Calculated properties

With r²SCAN, we obtain for a neutral In vacancy in In2AlN3 (Cmc21) (In-rich) an unrelaxed formation energy E_f of 6.85 eV and a total magnetic moment change ΔM of 3 Bohr magnetons.
With r²SCAN, we obtain for the neutral Va_O defect in BaNd2O4 (Pnma, #62) (Wyckoff position 4c at (0.38, 0.25, 0.52), O-rich limit) an unrelaxed formation energy E_f of 6.85 eV and a change in total magnetization ΔM (4f moments not counted) of 0.0 Bohr magnetons.